{"compound": "FeSi-type RuSi", "space_group": "P213", "method": "MACE-MPA-0 (machine-learned potential)", "cell volume V [Å³]": 105.3, "number of atoms in the cell": 8}